Computed values

Formula, Symmetry, System, Theory, Median heat-carrier MFP [nm], Median phonon group velocity (heat-carrying modes) [km s⁻¹], τ_median of heat-conducting phonons [ps]
Ca(VO)2(PO4)2, "Fdd2, orthorhombic", calculated at 300 K, r²SCAN+U, 24, 3.9, 6.2
Sr2Ca2As2O, "I4/mmm, tetragonal", calculated at 300 K, r²SCAN+rVV10, 28, 2.8, 9.8
B-type scandia, -, calculated at 300 K, r2SCAN, 15, 4.4, 3.2
clinopyroxene CaMgGe2O6, -, calculated at 300 K, r2SCAN, 26, 3.3, 7.3